DFT results

C12H13CdCl2N5 in P-1, No. 2
functional: r2SCAN+rVV10
energy of formation: -0.14 eV per atom